Simulation summary

crystal & symmetry & theory & energy above hull [meV/atom] & cohesive energy [eV/atom] & states at Fermi level [per eV per atom] & unenhanced Sommerfeld coefficient [mJ/(mol K²)] & density [g/cm³] \\
\hline
La3CuAg2 & P4/mmm & DFT-r2SCAN & 24 & 3.78 & 0.77 & 10.86 & 7.25 \\